| Crystal | Case | Method | Remark | Result |
|---|---|---|---|---|
| amorphous HfSiNO (atomic ratio Hf:Si:N:O = 18.2:18.2:18.2:45.5) | selenium incorporated on the silicon site | HSE06 | this method missed its lab check in oxides; a learned potential made the glass | standard deviation of the site distribution of vertical levels for the -1 to 0 transition, referenced to the valence band top 0.46 eV |
| amorphous HfO (atomic ratio Hf:O = 33.3:66.7) | manganese incorporated on the hafnium site | HSE06 | this method missed its lab check; a learned potential made the glass | standard deviation of the site distribution of vertical levels for the +1 to 0 transition, referenced to the valence band top 1.00 eV; standard deviation of the site distribution of vertical levels for the 0 to -1 transition, referenced to the valence band top 0.27 eV; standard deviation of the site distribution of vertical levels for the -1 to 0 transition, referenced to the valence band top 0.27 eV; standard deviation of the site distribution of vertical levels for the -1 to -2 transition, referenced to the valence band top 0.32 eV; standard deviation of the site distribution of vertical levels for the -2 to -1 transition, referenced to the valence band top 0.52 eV |
| amorphous TiO2 | Mn on Ti's site | HSE06 | this method missed its lab check; a learned potential made the glass | standard deviation of the site distribution of vertical levels for the 0 to -1 transition, referenced to the valence band top 0.16 eV; standard deviation of the site distribution of vertical levels for the -1 to 0 transition, referenced to the valence band top 0.29 eV; standard deviation of the site distribution of vertical levels for the -2 to -1 transition, referenced to the valence band top 0.43 eV |
| amorphous SiO (atomic ratio Si:O = 33.3:66.7) | vacancy on the oxygen site | HSE06 | this method missed its lab check; a learned potential made the glass; HSE06 spreads holes too much in silica; only 5 of 12 sites gave a value | standard deviation of the site distribution of vertical levels for the -1 to -2 transition, referenced to the valence band top 0.53 eV |
| amorphous La2Si2O7 | Ba on La's site | HSE06 | this method missed its lab check; a learned potential made the glass | standard deviation of the site distribution of vertical levels for the 0 to -1 transition, referenced to the valence band top 0.28 eV |
| amorphous ZrO (atomic ratio Zr:O = 33.3:66.7) | rhenium incorporated on the zirconium site | HSE06 | this method missed its lab check; a learned potential made the glass | standard deviation of the site distribution of vertical levels for the +3 to +2 transition, referenced to the valence band top 0.20 eV; standard deviation of the site distribution of vertical levels for the +2 to +3 transition, referenced to the valence band top 0.19 eV; standard deviation of the site distribution of vertical levels for the +2 to +1 transition, referenced to the valence band top 0.24 eV; standard deviation of the site distribution of vertical levels for the +1 to +2 transition, referenced to the valence band top 0.13 eV; standard deviation of the site distribution of vertical levels for the +1 to 0 transition, referenced to the valence band top 0.28 eV; standard deviation of the site distribution of vertical levels for the 0 to +1 transition, referenced to the valence band top 0.17 eV |
| amorphous ScO (atomic ratio Sc:O = 40:60) | bromine incorporated on the oxygen site | HSE06 | this method missed its lab check; a learned potential made the glass; only 2 of 5 sites gave a value | standard deviation of the site distribution of vertical levels for the -1 to 0 transition, referenced to the valence band top 0.11 eV |
| amorphous TaO (atomic ratio Ta:O = 28.6:71.4) | ytterbium incorporated on the tantalum site | HSE06 | this method missed its lab check; a learned potential made the glass | standard deviation of the site distribution of vertical levels for the -1 to -2 transition, referenced to the valence band top 0.21 eV; standard deviation of the site distribution of vertical levels for the -3 to -2 transition, referenced to the valence band top 0.30 eV |
| amorphous TeO2 | S on O's site | HSE06 | this method missed its lab check; a learned potential made the glass | standard deviation of the site distribution of vertical levels for the +1 to 0 transition, referenced to the valence band top 0.10 eV; standard deviation of the site distribution of vertical levels for the -1 to 0 transition, referenced to the valence band top 0.45 eV |
| amorphous ZrAlO (atomic ratio Zr:Al:O = 18.2:18.2:63.6) | bromine interstitial | HSE06 | this method missed its lab check; a learned potential made the glass; often inside a band | standard deviation of the site distribution of vertical levels for the 0 to +1 transition, referenced to the valence band top 0.24 eV |
| amorphous AlHfO (atomic ratio Al:Hf:O = 25:12.5:62.5) | oxygen self-interstitial | HSE06 | this method missed its lab check; a learned potential made the glass | standard deviation of the site distribution of vertical levels for the -1 to -2 transition, referenced to the valence band top 0.37 eV |
| amorphous InGaZnO4 | Se on In's site | HSE06 | this method missed its lab check; a learned potential made the glass; only 3 of 6 sites gave a value; often inside a band | standard deviation of the site distribution of vertical levels for the +2 to +3 transition, referenced to the valence band top 0.25 eV; standard deviation of the site distribution of vertical levels for the +1 to +2 transition, referenced to the valence band top 0.10 eV |
| amorphous LaAlO (atomic ratio La:Al:O = 20:20:60) | carbon interstitial | HSE06 | this method missed its lab check; a learned potential made the glass; only 3 of 6 sites gave a value; often inside a band | standard deviation of the site distribution of vertical levels for the +2 to +3 transition, referenced to the valence band top 0.10 eV |
| amorphous MgAl2O4 | H on O's site | HSE06 | this method missed its lab check; a learned potential made the glass | standard deviation of the site distribution of vertical levels for the 0 to +1 transition, referenced to the valence band top 0.26 eV; standard deviation of the site distribution of vertical levels for the -1 to 0 transition, referenced to the valence band top 0.54 eV |
| amorphous GeAsSe (atomic ratio Ge:As:Se = 20:30:50) | electrons trapped by the film itself | HSE06 | this method missed its lab check; a learned potential made the glass; often inside a band | standard deviation of the site distribution of vertical levels for the -1 to -2 transition, referenced to the valence band top 0.26 eV |
| amorphous AlO (atomic ratio Al:O = 40:60) | iron incorporated on the aluminum site | HSE06 | this method missed its lab check; a learned potential made the glass | standard deviation of the site distribution of vertical levels for the +1 to 0 transition, referenced to the valence band top 0.29 eV; standard deviation of the site distribution of vertical levels for the 0 to -1 transition, referenced to the valence band top 0.31 eV; standard deviation of the site distribution of vertical levels for the -1 to 0 transition, referenced to the valence band top 0.35 eV; standard deviation of the site distribution of vertical levels for the -2 to -1 transition, referenced to the valence band top 0.60 eV |